AlInNb4C2 (space group P-6m2, No. 187) / r2SCAN / ⟨v_F²⟩^(1/2): 0.49 ×10⁶ m/s / electron–phonon coupling-weighted log-average phonon energy ħω_log: 25 meV / Allen–Dynes root-mean-square phonon frequency ω2: 36 meV / electron-phonon coupling constant λ times mean square phonon energy: 520 meV² / phonon energy ħω where cumulative λ(ω) reaches λ/2: 23 meV / maximum phonon energy: 78 meV
TiPr3Sb5 (space group P63/mcm, No. 193) / r2SCAN / ⟨v_F²⟩^(1/2): 0.54 ×10⁶ m/s / electron–phonon coupling-weighted log-average phonon energy ħω_log: 12 meV / Allen–Dynes root-mean-square phonon frequency ω2: 14 meV / electron-phonon coupling constant λ times mean square phonon energy: 90 meV² / phonon energy ħω where cumulative λ(ω) reaches λ/2: 13 meV / maximum phonon energy: 27 meV